Simulation summary

At the hybrid DFT (HSE06) level, C on As's site next to Si on As's site in cubic BAs (F-43m) shows a total magnetisation (charge state -2) of 0 μ_B.